Computed values

Hf2Ti2SnS10 (space group C2/m), +2.4% biaxial strain in the (100) plane, other dimensions held by rev-vdW-DF2 → m_h* (harmonic average over directions) 0.750 m_0, energy difference ΔE with respect to the unstrained lattice 8.180 meV/atom, mean in-plane stress (negative in compression) 2.643 GPa
KBiHf2O6 (space group P4mm) by r²SCAN (remark: doubtful) → m_h* (harmonic average over directions) 1.998 m_0
tetragonal GeS₂ (space group P4₂/nmc, no. 137), under an applied pressure of 2 GPa by r2SCAN+D3(BJ) → m_h* (harmonic average over directions) 1.158 m_0
monoclinic SbAs₃Se₆ (space group P2₁/m, no. 11) by r2SCAN+D3(BJ) → m_h* (harmonic average over directions) 0.503 m_0
Sr2SOCl2 (space group C2) by DFT-LDA (remark: doubtful) → m_h* (harmonic average over directions) 1.764 m_0
monoclinic Mg₂CdPbSeTe₃ (space group Pm, no. 6) by r²SCAN → m_h* (harmonic average over directions) 0.702 m_0
monoclinic AgGaSe₂O₈ (space group C2/m, no. 12), ε = +3.6% along [001], all other strain components zero by HSE (remark: doubtful) → m_h* (harmonic average over directions) 3.410 m_0
rhombohedral Ga₃VO₇ (space group R3m, no. 160) by mTASK → m_h* (harmonic average over directions) 2.037 m_0
Rb2ZnCl2Br2 (space group I4/mmm) by r²SCAN (remark: doubtful) → m_h* (harmonic average over directions) 1.975 m_0
tetragonal Cs₂HfBr₅I (space group I4mm, no. 107) by LAK → m_h* (harmonic average over directions) 1.070 m_0
SnPb3STe3 (space group P3m1) by mBEEF (remark: doubtful: this method may have relaxed the cell to another structure than the given one) → m_h* (harmonic average over directions) 0.621 m_0
monoclinic K₄Pt₂Te₃Se (space group Cm, no. 8) by GLLB-SC (remark: doubtful) → m_h* (harmonic average over directions) 0.576 m_0
orthorhombic Be₂Hg₂STe₃ (space group Pmm2, no. 25) by GLLB-SC → m_h* (harmonic average over directions) 0.174 m_0
orthorhombic La₂Mn₂O₃Te₂ (space group Immm, no. 71) by TASK (remark: doubtful) → m_h* (harmonic average over directions) 1.062 m_0
monoclinic BAl₄Sb₅ (space group Cm, no. 8) by GGA-PBEsol → m_h* (harmonic average over directions) 0.156 m_0, Voigt–Reuss–Hill shear modulus 33.23 GPa, VRH Young's modulus 84.05 GPa, ν_H 0.265, Vickers hardness (empirical model) 5.018 GPa
rhombohedral LiScZr₂O₆ (space group R3, no. 146) by N12-SX (remark: doubtful) → m_h* (harmonic average over directions) 3.107 m_0
rhombohedral MgPb₃S₃Se (space group R3m, no. 160) by r²SCAN → m_h* (harmonic average over directions) 0.214 m_0
Sn2ZrSiO6 (space group R3) by r2SCAN+rVV10 → m_h* (harmonic average over directions) 0.481 m_0
Zn4Se2STe (space group I-42m) by vdW-DF3-opt1 → m_h* (harmonic average over directions) 0.245 m_0, excess enthalpy over a mechanical mixture of I4̄2m Zn₄Se₃Te and I4̄2m Zn₄S₃Te -2.606 meV/atom
monoclinic Ga₂Al₄P₃As₃ (space group Pm, no. 6) by GGA-PBEsol → m_h* (harmonic average over directions) 0.234 m_0
monoclinic Sn₂Ge₂SeSTe₂ (space group Pm, no. 6) by r2SCAN+rVV10 → m_h* (harmonic average over directions) 0.269 m_0
tetragonal AuAlS₂ (space group P4₂/m, no. 84) by DFT-LDA (remark: doubtful: it relaxed to a cell whose proportions differ from the given one's by over 8%) → m_h* (harmonic average over directions) 0.600 m_0, Voigt–Reuss–Hill shear modulus 11.05 GPa, VRH Young's modulus 29.18 GPa, c11 33.70 GPa, c12 22.65 GPa
Ga5P2Sb3 (space group I-4m2) by r²SCAN → m_h* (harmonic average over directions) 0.102 m_0
triclinic C₆H₄F₈N₂O₆ (space group P1̄, no. 2), uniaxial [100] strain of -1% by r2SCAN+D3(BJ) (remark: doubtful) → m_h* (harmonic average over directions) 5.775 m_0
monoclinic CaCd₃F₄Cl₄ (space group Pm, no. 6) by r2SCAN+D3(BJ) (remark: doubtful) → m_h* (harmonic average over directions) 2.150 m_0
FrKNaSb (space group P-3m1) by r²SCAN → m_h* (harmonic average over directions) 0.868 m_0, Voigt–Reuss–Hill shear modulus 7.46 GPa, VRH Young's modulus 18.30 GPa, c11 27.77 GPa, c12 8.28 GPa
Sn₂SeTe, two-dimensional (2D) nanosheet, +2% equibiaxial in-plane strain by LAK (remark: doubtful: it relaxed to a cell whose proportions differ from the given one's by over 8%) → m_h* (harmonic average over directions) 1.035 m_0, energy difference ΔE with respect to the unstrained lattice 3.812 meV/atom, mean normal membrane stress (tension positive) 0.588 N/m
C4H12Br4FeP (space group F-43m), at 0.5 GPa by r2SCAN+D3(BJ) → m_h* (harmonic average over directions) 1.070 m_0, largest atomic spin magnetic moment 3.851 μ_B
orthorhombic YAuSnS₃ (space group Cmcm, no. 63), (001) biaxial strain, ε = -0.75% by GGA-PBEsol → m_h* (harmonic average over directions) 0.334 m_0, energy difference ΔE with respect to the unstrained lattice 0.758 meV/atom, mean in-plane stress (negative in compression) -0.638 GPa
monoclinic C₁₈H₁₆O₄S₂ (space group P2₁/c, no. 14), under an applied pressure of 4 GPa by r2SCAN+D4 → m_h* (harmonic average over directions) 2.005 m_0
tetragonal Hf₄Pt₄AlInSb₂ (space group I4̄, no. 82) by r²SCAN → m_h* (harmonic average over directions) 0.451 m_0, Voigt–Reuss–Hill shear modulus 70.18 GPa, VRH Young's modulus 182.4 GPa, excess enthalpy over a mechanical mixture of I4̄2d Hf₂Pt₂InSb and I4̄2d Hf₂Pt₂AlSb -1.112 meV/atom, ν_H 0.299, longitudinal wave velocity of the polycrystalline aggregate 4.431 km/s
orthorhombic Ba₂PbSrO₄ (space group Cmmm, no. 65) by DFT-LDA (remark: doubtful) → m_h* (harmonic average over directions) 0.893 m_0